Task: estimate the r2SCAN+rVV10 result for a film of Y3Al5O12(110) (Ia-3d) on NbFeSb(110) (F-43m).
Answer: shortest distance across 1.88 Å

Q: What does r²SCAN give for Rh2NiGe (Fmmm)?
A: The electrons per atom (filled shells, Ge 4p) is 2.7 and the band centre from the Fermi level (filled shells, Ge 4p) is -4.73 eV.

Task: estimate the HSE06 result for BaTl2O4 (Cmcm, No. 63).
Answer: calculated band gap 0.86 eV

Q: What does MS0 give for Cs2SrMnBr6 (Fm-3m, No. 225)?
A: The magnetic moment is 0.50 μB per atom.

Task: estimate the HSE06 result for La11Mn3C18 (R-3, No. 148).
Answer: calculated band gap 0.77 eV

Task: estimate the r²SCAN result for HfNb2Au6 (R-3m, No. 166).
Answer: field gradient's asymmetry (Nb) 0.00

Task: estimate the r²SCAN result for Sc2MoRu5B2 (P4/mbm, No. 127).
Answer: states at the Fermi level per eV per atom of its element (Sc 3d) 0.33, states at the Fermi level per eV per atom of its element (Mo 4d) 0.41, states at the Fermi level per eV per atom of its element (Ru 4d) 0.70 and states at the Fermi level per eV per atom of its element (B 2p) 0.21

Task: estimate the r2SCAN+rVV10 result for ordered YTe0.25Se0.75 (Pm-3m, No. 221).
Answer: mean Bader basin volume (Y) 16.5 Å³, mean Bader basin volume (Te) 37.0 Å³ and mean Bader basin volume (Se) 32.5 Å³

Q: What does r²SCAN give for Tl2PbTa2O7 (I4/mmm, No. 139)?
A: The mean Bader basin volume (Tl) is 27.3 Å³, the mean Bader basin volume (Pb) is 18.8 Å³, the mean Bader basin volume (Ta) is 9.0 Å³ and the mean Bader basin volume (O) is 13.2 Å³.

Task: estimate the r²SCAN result for Pd5Au4Sn (P4/m, No. 83).
Answer: density 14.53 g/cm³, energy above competing phases 12 meV/atom, cohesive energy 3.98 eV/atom and states at Fermi level 0.26 per eV per atom

Task: estimate the r²SCAN result for WRu3 (Pmm2, No. 25).
Answer: mean Bader basin volume (W) 13.4 Å³ and mean Bader basin volume (Ru) 14.3 Å³

Q: What does r2SCAN with HSE06 band edges give for Mo vacancy in Bi3InMo2O12 (C2/c) (remark: further charges may be stable)?
A: The zero phonon line (electron capture at charge +1) is 2.09 eV and the classical barrier to nonradiative capture (electron capture at charge +1) is 0.01 eV.

Q: What does r2SCAN+U give for Fe3Nb(PO4)6 (R3, No. 146)?
A: The magnetic moment is 0.26 μB per atom.

Q: What does r2SCAN+rVV10 give for Ba4AuAsO (Cmcm, No. 63)?
A: The shear modulus is 17.2 GPa, the Young's modulus is 45.2 GPa, the Poisson ratio is 0.31, the density is 6.11 g/cm³, the hydrostatic bulk modulus is 39.8 GPa and the universal anisotropy index is 0.33.

Q: What does r²SCAN give for MgMnPd6 (P4/mmm)?
A: The plasma frequency is 4.45 eV, the rms Fermi velocity is 3.70 ×10⁵ m/s, the resistivity times mean free path is 11.7 ×10⁻¹⁶ Ω m², the lowest plasma frequency is 3.98 eV, the highest plasma frequency is 4.67 eV and the resistivity times mean free path along best axis is 10.5 ×10⁻¹⁶ Ω m².

Task: estimate the r²SCAN result for Hf5Pd3 (P63/mcm).
Answer: formation energy -0.44 eV per atom